Simulation summary

RuNi (space group #166) by TM -> unit cell volume (hexagonal axes) 73.05 Å³, number of formula units Z 3
SnSi3 (space group #156) by revTPSS -> unit cell volume 93.87 Å³, number of formula units Z 1
Ni2CuAl (space group #47) by TM -> unit cell volume 44.80 Å³, number of atoms in the cell 4
TiTaGaC (space group #186) by r²SCAN -> unit cell volume (8 atoms) 111.0 Å³
gamma-CsPbI3 (space group Pnma) by GGA-PBE -> unit cell volume (20 atoms) 1006 Å³
ZrTcSi (space group #62) by r²SCAN -> unit cell volume (Z = 4) 194.3 Å³, volume per atom 16.19 Å³
D0a TaNi3 by r2SCAN+rVV10 -> unit cell volume 95.04 Å³, number of atoms in the cell 8
LiTbO2 (space group #166) by r²SCAN -> unit cell volume (hexagonal axes, 12 atoms) 148.9 Å³
MnPt4Al3 (space group #166) by r²SCAN -> unit cell volume (hexagonal axes, 24 atoms) 350.9 Å³, volume per atom 14.62 Å³
FeGe3O8 (space group #10) by r2SCAN+U -> unit cell volume 114.8 Å³, number of formula units Z 1
Co2Ga2Ge (space group #164) by DFT-LDA -> unit cell volume (Z = 1) 64.35 Å³, volume per atom 12.87 Å³
Rb3CoH6 (space group #225) by r²SCAN -> unit cell volume (Z = 4) 613.5 Å³
Ruddlesden-Popper Ba2SnO4 (space group I4/mmm) by PET-MAD-S 1.6 (machine-learned potential) -> unit cell volume 230.1 Å³, number of atoms in the cell 14
ordered SiI0.5Br0.5 (space group #156) by r2SCAN+rVV10 -> unit cell volume 115.6 Å³, number of atoms in the cell 4
LiCa2P (space group #194) by r2SCAN+rVV10 -> unit cell volume (8 atoms) 207.4 Å³, volume per atom 25.93 Å³
langasite-type Sr3Fe3SbSi2O14 by r2SCAN+U -> unit cell volume (23 atoms) 310.3 Å³
ScRuGa5 (space group #123) by r²SCAN -> unit cell volume 118.0 Å³, number of atoms in the cell 7, volume per atom 16.85 Å³
Zr2Te3I (space group #10) by r2SCAN+rVV10 -> unit cell volume 375.5 Å³, number of atoms in the cell 12
ThNi (space group #62) by PET-OMat-S (machine-learned potential) -> unit cell volume (Z = 8) 343.4 Å³
MnIr2Ga (space group P4/mmm) by r²SCAN -> unit cell volume (Z = 1) 55.21 Å³, volume per atom 13.80 Å³
Sr5La2Mn2O10 (space group #166) by r2SCAN+U -> unit cell volume (hexagonal axes) 930.2 Å³, number of atoms in the cell 57
Ba3GeO5 (space group #215) by SevenNet-l3i5 (machine-learned potential) -> unit cell volume (9 atoms) 180.0 Å³
Ti (space group Fm-3m) by r²SCAN -> unit cell volume 69.43 Å³, number of atoms in the cell 4
Ga5AlPAs5 (space group Pm) by GGA-PBE -> unit cell volume 278.7 Å³, number of atoms in the cell 12
Al3GaTeSe2S (space group #6) by rVV10 -> unit cell volume (8 atoms) 212.7 Å³
CSi5 (space group #44) by PET-OMAD-S (machine-learned potential) -> unit cell volume (Z = 2) 194.0 Å³
Fe5Si3 (space group #229) by GGA-PBEsol -> unit cell volume (Z = 2) 165.1 Å³, volume per atom 10.32 Å³
Ba2Zn2In (space group #15) by HSE -> unit cell volume 637.1 Å³, number of formula units Z 4, volume per atom 31.85 Å³
Sr3Ga2SnSi (space group #44) by r2SCAN+rVV10+SOC -> unit cell volume 399.7 Å³, number of atoms in the cell 14, volume per atom 28.55 Å³
HfVAg (space group #129) by r²SCAN -> unit cell volume 103.7 Å³, number of atoms in the cell 6
wurtzite indium(III) phosphide (space group #186) by PET-OMAD-S (machine-learned potential) -> unit cell volume (Z = 2) 101.7 Å³, volume per atom 25.42 Å³
fcc metallic lithium by GGA-PBEsol -> unit cell volume 81.48 Å³, number of atoms in the cell 4, volume per atom 20.37 Å³